First-principles data

Ca<sub>2</sub>Pd<sub>3</sub>Si (space group R-3m) was studied in WC, where its volume of the conventional unit cell (hexagonal axes, 18 atoms) equals 321.0 Å³.

(C2N2)(Cl2) (space group R-3m) was studied in HSE06+D3, where its volume of the conventional unit cell (hexagonal axes) equals 367.0 Å³ and its number of atoms in the cell equals 18.

Sr<sub>2</sub>ZnGeN (space group P2<sub>1</sub>/m) was studied in PET-OMat-S (machine-learned potential), where its volume of the conventional unit cell (10 atoms) equals 237.6 Å³ and its volume per atom equals 23.76 Å³.

Within DFT (PBEsol), Sn3Si2CGe4 (space group Imm2) is found to have a volume of the conventional unit cell of 445.8 Å³ and a number of formula units Z of 2.

InAuPdSb (space group F-43m) was studied in DFT-LDA, where its volume of the conventional unit cell equals 308.7 Å³ and its number of atoms in the cell equals 16.

Co2NiRu5 (space group I4/mmm) was studied in DFT (PBEsol), where its volume of the conventional unit cell equals 195.5 Å³, its number of formula units Z equals 2 and its volume per atom equals 12.22 Å³.

ceria (cerium dioxide) was studied in RPBE, where its volume of the conventional unit cell (12 atoms) equals 166.9 Å³.

CdHg<sub>5</sub>Se<sub>2</sub>Te<sub>4</sub> (space group Cm) was studied in DFT (PBEsol), where its volume of the conventional unit cell equals 779.0 Å³ and its number of atoms in the cell equals 24.

Zr<sub>6</sub>AuSn (space group Pm-3) was studied in WC, where its volume of the conventional unit cell (8 atoms) equals 166.3 Å³.

Within DFT (PBEsol), SnP (tin monophosphide) (space group P-3m1) is found to have a volume of the conventional unit cell (Z = 2) of 98.99 Å³.

Within DFT (r2SCAN), Heusler YPd<sub>2</sub>Bi is found to have a volume of the conventional unit cell (Z = 4) of 327.5 Å³.

NbMoCSi (space group P3m1) was studied in PET-OMat-S (machine-learned potential), where its volume of the conventional unit cell equals 53.07 Å³ and its number of atoms in the cell equals 4.

Nb<sub>2</sub>Ni<sub>4</sub>Al<sub>3</sub>Ge<sub>3</sub> (space group I4/mmm) was studied in DFT (PBEsol), where its volume of the conventional unit cell equals 319.2 Å³ and its number of atoms in the cell equals 24.

Within DFT (PBE), W<sub>3</sub>GeSi<sub>5</sub> (space group Fmm2) is found to have a volume of the conventional unit cell of 503.7 Å³ and a number of formula units Z of 4.

Mg<sub>4</sub>Rh<sub>2</sub>PtAu (space group R-3m) was studied in PET-OMAD-S (machine-learned potential), where its volume of the conventional unit cell (hexagonal axes) equals 364.1 Å³ and its number of atoms in the cell equals 24.

Within rVV10, Ti2Pt2Cu2InAl (space group P-4m2) is found to have a volume of the conventional unit cell (8 atoms) of 125.8 Å³.